Simulation summary

* CaV3O6 [Immm], (1 1 0) surface plane: r2SCAN (remark: on (110), next to O and V) r2SCAN dissociative adsorption energy of H2 (adjacent fragments) 0.73 eV
* NiCuZnSn [F-43m], (110) surface: r2SCAN (remark: on (110), next to Ni and Zn) r2SCAN dissociative adsorption energy of H2 (adjacent fragments) -0.12 eV
* BaPb2Bi2 [R-3m], (0001) surface: r2SCAN (remark: on (0001), next to Ba, Bi and Pb) r2SCAN dissociative adsorption energy of H2 (adjacent fragments) 1.55 eV